Calculated properties

Calculations on ScRuPdAl (F-43m, No. 216) with r²SCAN yield a plasma frequency of 2.77 eV, a rms Fermi velocity of 4.90 ×10⁵ m/s and a resistivity times mean free path of 35.1 ×10⁻¹⁶ Ω m².
Calculations on ordered Mg<sub>1.5</sub>Zn<sub>2.5</sub>Ga (C2/c, No. 15) with r²SCAN yield a plasma frequency of 5.35 eV, a rms Fermi velocity of 8.11 ×10⁵ m/s, a resistivity times mean free path of 15.0 ×10⁻¹⁶ Ω m², a lowest plasma frequency of 4.67 eV, a highest plasma frequency of 5.93 eV and a resistivity times mean free path along best axis of 13.1 ×10⁻¹⁶ Ω m².
With r²SCAN+rVV10, we obtain for CoRhSe<sub>4</sub> (P2/m, No. 10) a plasma frequency of 4.09 eV, a rms Fermi velocity of 4.19 ×10⁵ m/s, a resistivity times mean free path of 13.3 ×10⁻¹⁶ Ω m², a lowest plasma frequency of 3.23 eV, a highest plasma frequency of 4.60 eV and a resistivity times mean free path along best axis of 10.8 ×10⁻¹⁶ Ω m².
Calculations on V4Mn3Ga (Pmmm) with r²SCAN yield a plasma frequency of 3.75 eV, a rms Fermi velocity of 3.49 ×10⁵ m/s, a resistivity times mean free path of 14.3 ×10⁻¹⁶ Ω m², a lowest plasma frequency of 3.17 eV, a highest plasma frequency of 4.30 eV and a resistivity times mean free path along best axis of 10.8 ×10⁻¹⁶ Ω m².
Calculations on Co<sub>2</sub>CuGe (I4/mmm, No. 139) with r²SCAN yield a plasma frequency of 3.44 eV, a rms Fermi velocity of 2.65 ×10⁵ m/s, a resistivity times mean free path of 13.0 ×10⁻¹⁶ Ω m², a lowest plasma frequency of 3.13 eV, a highest plasma frequency of 3.59 eV and a resistivity times mean free path along best axis of 11.2 ×10⁻¹⁶ Ω m².